First-principles data

[GGA-PBEsol] RbAu₂PSe₄ in I222: unit cell volume = 446.9 Å³, number of formula units Z = 2, volume per atom = 27.93 Å³
[SCAN] Li2BeSi in F-43m: unit cell volume = 189.5 Å³, number of formula units Z = 4
[r²SCAN] SnSi7 in I-42m: unit cell volume = 346.9 Å³, number of formula units Z = 2, volume per atom = 21.68 Å³
[GGA-PBEsol] Ti₃Mo in Imma: unit cell volume (Z = 4) = 254.1 Å³
[GGA-PBEsol] CdO in Fm-3m: unit cell volume (8 atoms) = 102.9 Å³
[r²SCAN] zinc thioaluminate in I4̄: unit cell volume = 292.0 Å³, number of formula units Z = 2
[r²SCAN+U] Mn₂VO₃(PO₄) in Cm: unit cell volume = 265.1 Å³, number of atoms in the cell = 22, volume per atom = 12.05 Å³
[r²SCAN+U] Mn3FeO4 in I222: unit cell volume (16 atoms) = 207.4 Å³
[r²SCAN] Y2Se3 in Fddd: unit cell volume (Z = 16) = 2328 Å³
[r²SCAN] Lu₂MnPd₂ in Cmce: unit cell volume (Z = 4) = 402.4 Å³
[SevenNet-0+D3(BJ) (machine-learned potential)] BaSrZrSnO₆ in F4̄3m: unit cell volume = 577.0 Å³, number of atoms in the cell = 40
[GGA-PBE] ZrBH in Cmcm: unit cell volume (Z = 4) = 118.9 Å³